ZnTe (F-43m), self-trapped electron
functional: r2SCAN+rVV10
remark: no self-trapped carrier was found
stabilisation energy of the self-trapped state: 0.00 eV